DFT results

CrNi [Pmma] by SevenNet-l3i5 (machine-learned potential) => volume of the conventional unit cell 43.83 Å³, number of formula units Z 2, volume per atom 10.96 Å³
MgAg2Ga4 [Imm2] by r2SCAN meta-GGA => volume of the conventional unit cell 261.1 Å³, number of formula units Z 2